DFT (LDA) predicts that Ba$_{2}$Se$_{6}$TiZr (Fm-3m, cubic) has a conventional cell volume of 1028 Å³, a number of atoms in the cell of 40 and a volume per atom of 25.70 Å³.
PET-MAD-S 1.6 (machine-learned potential) predicts that Sc3TiN4 (Pm-3m) has a conventional cell volume (Z = 1) of 86.33 Å³.
DFT-PBEsol gives In2GaAlN4 (Cm) a conventional cell volume of 418.0 Å³ and a number of formula units Z of 4.
HSE12s gives CdHf$_{3}$N$_{4}$ (Pm-3m, cubic) a conventional cell volume (8 atoms) of 94.87 Å³.
DFT-r2SCAN predicts that SeSiZr (P4/nmm, tetragonal) has a conventional cell volume of 111.7 Å³ and a number of atoms in the cell of 6.
DFT-r2SCAN predicts that Ge$_{3}$Os$_{2}$Ta$_{3}$V (Amm2, orthorhombic) has a conventional cell volume of 275.9 Å³, a number of atoms in the cell of 18 and a volume per atom of 15.33 Å³.
DFT-r2SCAN predicts that B$_{2}$GaIr$_{5}$Mg$_{2}$ (P4/mbm, tetragonal) has a conventional cell volume (20 atoms) of 258.4 Å³ and a volume per atom of 12.92 Å³.
MACE-MPA-0 (machine-learned potential) gives O$_{4}$Pb$_{2}$Sn (I4/mmm, tetragonal) a conventional cell volume of 219.6 Å³, a number of formula units Z of 2 and a volume per atom of 15.69 Å³.
DFT-r2SCAN predicts that Au$_{4}$CaInY$_{2}$ (R-3m, rhombohedral) has a conventional cell volume (hexagonal axes, 24 atoms) of 528.5 Å³.
PET-OMAD-S+D3(BJ) (machine-learned potential) gives Ba$_{3}$BiNa$_{3}$Sb$_{2}$ (P-62m, hexagonal) a conventional cell volume (Z = 1) of 292.8 Å³.
PET-OMat-S (machine-learned potential) gives AlCY$_{2}$Zn (P4/mmm, tetragonal) a conventional cell volume of 97.32 Å³ and a number of formula units Z of 1.
MACE-MPA-0 (machine-learned potential) gives LiBSe2 (I-42d) a conventional cell volume of 289.9 Å³ and a number of atoms in the cell of 16.
DFT-PBE gives tetragonal CsAuCl3 perovskite (I4/mmm) a conventional cell volume of 658.2 Å³, a number of formula units Z of 4 and a volume per atom of 32.91 Å³.
DFT-PBE predicts that AlAs$_{2}$Ga$_{3}$P$_{2}$ (Pm, monoclinic) has a conventional cell volume of 177.6 Å³ and a number of formula units Z of 1.
DFT-r2SCAN predicts that InLiTe$_{2}$ (P-3m1, trigonal) has a conventional cell volume (Z = 1) of 109.5 Å³ and a volume per atom of 27.37 Å³.
MACE-MPA-0 (machine-learned potential) predicts that CsAg2AuS2 (C2/c) has a conventional cell volume (Z = 4) of 776.8 Å³.
DFT-r2SCAN gives Ca$_{6}$O$_{8}$Zr (Fm-3m, cubic) a conventional cell volume (Z = 4) of 868.8 Å³.
SevenNet-0 (machine-learned potential) predicts that Ca$_{4}$S$_{3}$ (R-3m, rhombohedral) has a conventional cell volume (hexagonal axes) of 563.9 Å³ and a number of atoms in the cell of 21.
DFT-r2SCAN predicts that O$_{5}$UW (P222$_{1}$, orthorhombic) has a conventional cell volume of 198.1 Å³ and a number of formula units Z of 2.
DFT-PBEsol gives Co$_{4}$PtRh$_{2}$ (R3m, rhombohedral) a conventional cell volume (hexagonal axes) of 257.8 Å³ and a number of formula units Z of 3.
DFT-r2SCAN predicts that Al$_{2}$GaN$_{3}$ (I-4m2, tetragonal) has a conventional cell volume (Z = 2) of 128.8 Å³ and a volume per atom of 10.74 Å³.
DFT-PBE predicts that ZnIn2Se4 (I-4) has a conventional cell volume of 397.7 Å³ and a number of atoms in the cell of 14.
DFT-PBEsol predicts that CoFeSi (P3m1, trigonal) has a conventional cell volume (Z = 2) of 63.42 Å³.
DFT-PBE predicts that ClH$_{4}$Rb$_{5}$ (I4/mmm, tetragonal) has a conventional cell volume of 699.3 Å³ and a number of atoms in the cell of 20.
DFT (LDA) predicts that BaAuAlGe2 (I4mm) has a conventional cell volume of 215.4 Å³ and a number of atoms in the cell of 10.
DFT-r2SCAN gives H$_{4}$KPd$_{2}$Rb$_{3}$ (Amm2, orthorhombic) a conventional cell volume (20 atoms) of 459.3 Å³.
DFT-r2SCAN predicts that YbTcIrSi2 (I-4m2) has a conventional cell volume of 168.0 Å³, a number of atoms in the cell of 10 and a volume per atom of 16.80 Å³.
r2SCAN+U gives LuMn$_{2}$O$_{5}$ (Pbam, orthorhombic) a conventional cell volume (Z = 4) of 341.1 Å³.
r2SCAN+U gives BiCaCr$_{2}$O$_{8}$ (F222, orthorhombic) a conventional cell volume of 664.3 Å³ and a number of formula units Z of 4.
PET-OMAD-S (machine-learned potential) gives LaY (R3m, rhombohedral) a conventional cell volume (hexagonal axes) of 586.2 Å³ and a number of atoms in the cell of 18.
DFT-PBEsol predicts that AuCu3-type In$_{3}$Y has a conventional cell volume (4 atoms) of 95.16 Å³.
PET-OMAD-S (machine-learned potential) gives Ag$_{6}$AsPSe$_{8}$ (Pm, monoclinic) a conventional cell volume of 380.6 Å³ and a number of formula units Z of 1.